Simulation summary

We ran r2SCAN meta-GGA on Ga3Ir4HfY2 (space group P-4m2) and found that its mean imaginary part of the interband dielectric function from 800 to 2500 nm is 31.